Computed values

DFT-r2SCAN gives Hf3VMn8 (P3m1, trigonal) a volumetric mass density of 9.20 g/cm³, a decomposition energy ΔE_d (compound minus competing phases) of 49 meV/atom, a cohesion energy of 4.27 eV atom⁻¹ and a D(E_F) of 0.47 per eV per atom.

DFT-r2SCAN gives GeO2 (germanium oxide) (C2/c, monoclinic) a volumetric mass density of 4.41 g/cm³ and a cohesion energy of 4.92 eV atom⁻¹. Experimentally, GeO2 (phase not stated) has a cohesive energy of 5.01 eV per atom (heats of formation). Experimentally, GeO2 (tetragonal, P42/mnm) has a density of 6.239 g/cm³ (298 K).

DFT-r2SCAN gives YFePdSi2 (I-4m2, tetragonal) a volumetric mass density of 6.25 g/cm³.

DFT-r2SCAN gives Sc4Sb2GeP (P-3m1, trigonal) a volumetric mass density of 4.845 g/cm³, a mean nearest-neighbor separation of 2.775 Å, an a of 3.912 Å, a cell length c of 13.63 Å and an avg. NN distance at the Ge site (6 neighbors) of 2.751 Å.

r2SCAN+rVV10 predicts that NdAsTe (Pnma, orthorhombic) has a volumetric mass density of 7.11 g/cm³ and a decomposition energy ΔE_d (compound minus competing phases) of -79 meV/atom.

r2SCAN+U gives Ba2NiOsO6 (P-3m1) a volumetric mass density of 7.67 g/cm³.

DFT-r2SCAN predicts that AlTaGe (P4/nmm) has a volumetric mass density of 8.884 g/cm³, a mean nearest-neighbor separation of 2.593 Å, an a of 4.043 Å, a cell length c of 6.417 Å and an avg. NN distance at the Al site (9 neighbors) of 2.815 Å.

r2SCAN+rVV10 predicts that LaPt3Se4 (Pm-3n) has a volumetric mass density of 9.98 g/cm³, a decomposition energy ΔE_d (compound minus competing phases) of 95 meV/atom, a cohesion energy of 5.07 eV atom⁻¹ and a D(E_F) of 0.41 per eV per atom.